Simulation summary

## Cs3SF (Pm-3m)
TM results
unit cell volume (5 atoms): 174.4 Å³

## AgInS₆Sn₂ (I4₁/amd)
r2SCAN meta-GGA results
unit cell volume (80 atoms): 1850 Å³
volume per atom: 23.13 Å³

## KLaRbS₄Y (P2/m)
r²SCAN+rVV10 results
conventional cell volume (Z = 1): 224.4 Å³

## As₃Ga₃HgSe₂Zn (C2)
r²SCAN+rVV10 results
unit cell volume (Z = 4): 944.8 Å³

## MnSi₂ (I4/mmm)
r2SCAN meta-GGA results
unit-cell volume: 69.84 Å³
number of atoms in the cell: 6
volume per atom: 11.64 Å³

## O₃RuSb (Pm3̄m)
r2SCAN meta-GGA results
unit-cell volume (Z = 1): 60.78 Å³

## GeRh₄Sc₂Zn (R3̄m)
HSE06 hybrid DFT results
cell volume (hexagonal axes, Z = 3): 352.5 Å³
volume per atom: 14.69 Å³

## Al₂MgO₆Ti (R3̄)
DFT (PBEsol) results
volume of the unit cell (hexagonal axes): 297.7 Å³
number of formula units Z: 3

## InPd₃Sn₂ (Cmmm)
HISS results
unit-cell volume: 241.7 Å³
number of formula units Z: 2

## Al₃Ga₂GeLa₆ (C2)
r2SCAN meta-GGA results
volume of the conventional unit cell: 685.8 Å³
number of atoms in the cell: 24

## F₆HgMn (C2/m)
r²SCAN+D3(BJ) results
unit cell volume (16 atoms): 197.5 Å³

## HNaO (Amm2)
r²SCAN+D3 results
conventional cell volume: 55.50 Å³
number of atoms in the cell: 6
volume per atom: 9.250 Å³